Calculated properties

At the r²SCAN level, SrAl2O4 [P21] shows a mean Sr on-site force constant of 105 N/m, a mean Al on-site force constant of 475 N/m and a mean O on-site force constant of 272 N/m. At the r2SCAN shifted to the HSE06 gap level, cubic ye'elimite (Ca4Al6O12(SO4)) [I-43m] shows a static refractive index n(0) of 1.55, a high-frequency dielectric constant ε∞ of 2.41, a real refractive index (589 nm) of 1.56, an Abbe number of 61, an optical absorption edge at 1 μm⁻¹ (direct transitions only) of 6.66 eV and a calculated energy difference ΔE (absorption onset minus band gap) of 0.83 eV. In experiments on Ca4Al6O12(SO4) (phase not stated), the refractive index is 1.568 (at 589 nm, only one index listed). At the r2SCAN+rVV10 level, HgEu3O [Pm-3m] shows a total magnetic moment per atom of 4.49 μB/atom. At the r²SCAN level, Ga2Hf2O7 [C2/m] shows a calculated band gap Eg of 3.33 eV. According to r2SCAN+rVV10, La2RbBr7 [Cmmm] has a NN La–Br separation of 2.92 angstrom and a NN Rb–Br separation of 3.93 angstrom. At the r2SCAN+rVV10 with HSE06 band edges level, Li on Sr's site in Sr3In2P4 [Pnnm] (site 4g at 0.29 0.2 0, in the growth that favours it most) shows a defect formation energy at the valence band maximum (q = +1) of 2.12 eV, a defect formation energy at the valence band maximum (q = 0) of 1.73 eV and a defect formation energy at the valence band maximum (q = -1) of 1.75 eV. At the r²SCAN level, YZrMn17 [P1] shows a g(EF) of 0.55 per eV per atom. According to r2SCAN+rVV10, CuZn37PtInTe40 [Pm] has a formation energy per atom of -0.49 eV/atom. According to HSE06, C6H20Cl4N4 [C2/m] has a calculated band gap Eg of 5.19 eV. According to r2SCAN+rVV10, PuCuCsSe3 [Cmcm] has a VB1–VB2 splitting in the spin channel of the VBM of 0.15 eV. According to r²SCAN, Mg2HfZr4 [Cmmm] has a bandgap calculated with spin–orbit coupling (SOC) of 0.00 eV. According to r²SCAN, AlCr8Ta2Hf [P3m1] has an average interband dielectric loss factor ε″ over the 800–2500 nm band of 53. At the r2SCAN shifted to the HSE06 gap level, Pu2PaMnO8 [P-1] shows a calculated energy difference ΔE (absorption onset minus band gap) of 0.15 eV, an optical absorption edge at 10 μm⁻¹ (direct transitions only) of 3.33 eV, a 589 nm absorption coefficient due to k-conserving transitions of 0.00 per μm and a η_max of an ideal 0.5 μm thick solar cell (direct transitions only) of 6.4 %. At the r²SCAN level, BaAu2Si2 [Fddd] shows a ρ of 8.49 g cm⁻³. At the AM05 level, rock-salt lead telluride [Fm-3m] shows a zone-centre transverse optical phonon frequency of 35.7 1/cm. As measured, it has a zone-centre TO phonon of 32 cm⁻¹. At the r²SCAN level, ZnRuLa [P-62m] shows a real part ε1 of the complex permittivity for 633 nm light of -10 and an Im(ε) at 633 nm of 32. At the r²SCAN level, Ru2GdSiC [Cmcm] shows a 44 component of the elastic stiffness tensor in Voigt notation of 67.1 GPa, a 55 component of the elastic stiffness tensor in Voigt notation of 111 GPa and a 66 component of the elastic stiffness tensor in Voigt notation of 81.9 GPa. According to LDA, NaMg2Cd2P3 [R-3m] has a directionally averaged hole effective mass (harmonic mean) of 0.143 m_e. At the r2SCAN+rVV10 level, Pm-3m FeCo(110) on Pnma NiSi(001) shows an ideal work of separation of 3.72 J m-2, a minimum distance across the interface d_min of 2.28 angstrom and a ΔΦ (FeCo relative to NiSi) of 0.411 eV. According to HSE06, Pd3BBi [Pm-3m] has a bandgap calculated with spin–orbit coupling (SOC) of 0.00 eV. At the r2SCAN shifted to the HSE06 gap level, ZnTeO4 [C2/c] shows an index of refraction at 589 nm approximately perpendicular to the bc-plane of 1.84, a refractive index along the b axis at 589 nm of 1.88 and a n (λ = 589 nm, E at 9° to c) of 1.94. According to HISS, a (1 0 1) slab of In4TaTi5 [P4/mmm] (thickness t = 11.7 Å) has a calculated band gap Eg of 0.00 eV. According to HSE06, Sn3ScLiO8 [P6_3mc] has a calculated direct band gap of 4.47 eV, a ρ of 5.56 g cm⁻³ and an energy above the lowest-energy combination of other phases of 42 meV per atom. According to PBEsol, B82-AlZr2 has a volume of 20.0 A^3/atom.